{"compound": "MgHg2Te3", "space_group": "Cc", "method": "r2SCAN and r2SCAN+rVV10", "max. polar LO freq. [cm⁻¹]": 263}
{"compound": "C8H16Ba2O14", "space_group": "P-1", "method": "r2SCAN and r2SCAN+rVV10", "max. polar LO freq. [cm⁻¹]": 3599}
{"compound": "Mg5VO6", "space_group": "C2/m", "method": "r2SCAN+U and HSE06", "max. polar LO freq. [cm⁻¹]": 707}
{"compound": "Cs2Al2As2O7", "space_group": "Imm2", "method": "r2SCAN meta-GGA", "max. polar LO freq. [cm⁻¹]": 965}
{"compound": "MgTiRhGa", "space_group": "F-43m", "method": "r2SCAN meta-GGA", "max. polar LO freq. [cm⁻¹]": 342}
{"compound": "W2MoSe2S4", "space_group": "P3m1", "method": "r2SCAN and r2SCAN+rVV10", "max. polar LO freq. [cm⁻¹]": 435}
{"compound": "chalcomenite (CuSeO3·2H2O)", "method": "r2SCAN and HSE06", "max. polar LO freq. [cm⁻¹]": 3635}
{"compound": "MgGe2O5", "space_group": "P-1", "method": "r2SCAN meta-GGA", "max. polar LO freq. [cm⁻¹]": 873}
{"compound": "Gd2MoO6", "space_group": "I-42m", "method": "r2SCAN and HSE06", "max. polar LO freq. [cm⁻¹]": 985}
{"compound": "Ga7S10", "space_group": "R32", "method": "r2SCAN meta-GGA", "max. polar LO freq. [cm⁻¹]": 418}
{"compound": "RbAl(NH2)4", "space_group": "P4/n", "method": "r2SCAN and r2SCAN+rVV10", "max. polar LO freq. [cm⁻¹]": 3551}
{"compound": "AgZnInTe3", "space_group": "Cm", "method": "r2SCAN and r2SCAN+rVV10", "max. polar LO freq. [cm⁻¹]": 200}
{"compound": "EuCuSF", "space_group": "P4/nmm", "method": "r2SCAN and HSE06", "max. polar LO freq. [cm⁻¹]": 397}
{"compound": "SnGe4Te4Se", "space_group": "R3m", "method": "r2SCAN and r2SCAN+rVV10", "max. polar LO freq. [cm⁻¹]": 184}
{"compound": "Ag3NbS4", "space_group": "P-43m", "method": "r2SCAN and r2SCAN+rVV10", "max. polar LO freq. [cm⁻¹]": 397}
{"compound": "MgInMoF6", "space_group": "P-31c", "method": "r2SCAN+U and HSE06", "max. polar LO freq. [cm⁻¹]": 539}
{"compound": "high-temperature clinoenstatite (MgSiO3)", "space_group": "C2/c", "method": "r2SCAN meta-GGA", "max. polar LO freq. [cm⁻¹]": 1147}
{"compound": "ZrVF6", "space_group": "Fm-3m", "method": "r2SCAN+U and HSE06", "max. polar LO freq. [cm⁻¹]": 652}
{"compound": "double perovskite Sr2ZnMoO6", "space_group": "I4/m", "method": "r2SCAN meta-GGA", "max. polar LO freq. [cm⁻¹]": 751}
{"compound": "AgAuF6", "space_group": "P312", "method": "r2SCAN meta-GGA", "max. polar LO freq. [cm⁻¹]": 595}
{"compound": "CuC6H8O4·2H2O", "space_group": "P-1", "method": "r2SCAN+rVV10 and HSE06", "max. polar LO freq. [cm⁻¹]": 3231}
{"compound": "CrBe2", "space_group": "P63/mmc", "method": "r2SCAN and HSE06", "max. polar LO freq. [cm⁻¹]": 698}
{"compound": "15R-zinc sulphide", "measured": "ZnS (cubic, F-43m): zone-centre LO phonon = 349 cm⁻¹", "method": "r2SCAN meta-GGA", "max. polar LO freq. [cm⁻¹]": 343}
{"compound": "LaYO2Te", "space_group": "I4mm", "method": "r2SCAN meta-GGA", "max. polar LO freq. [cm⁻¹]": 543}
{"compound": "Ti2RuPdSb2", "space_group": "I-42d", "method": "r2SCAN meta-GGA", "max. polar LO freq. [cm⁻¹]": 281}
{"compound": "CdZnSe2", "space_group": "P3m1", "method": "r2SCAN and r2SCAN+rVV10", "max. polar LO freq. [cm⁻¹]": 240}
{"compound": "BaH2SiP4O14", "space_group": "P-1", "method": "r2SCAN meta-GGA", "max. polar LO freq. [cm⁻¹]": 2837}
{"compound": "Cu4HfSe4", "space_group": "I-42m", "method": "r2SCAN meta-GGA", "max. polar LO freq. [cm⁻¹]": 272}
{"compound": "ScVO3", "space_group": "Pnma", "method": "r2SCAN+U and HSE06", "max. polar LO freq. [cm⁻¹]": 780}
{"compound": "MgHfWO6", "space_group": "P42nm", "method": "r2SCAN meta-GGA", "max. polar LO freq. [cm⁻¹]": 877}
{"compound": "Ag3RhF6", "space_group": "C2/m", "method": "r2SCAN meta-GGA", "max. polar LO freq. [cm⁻¹]": 554}
{"compound": "BaV8O16", "space_group": "P-1", "method": "PBEsol+U", "max. polar LO freq. [cm⁻¹]": 724}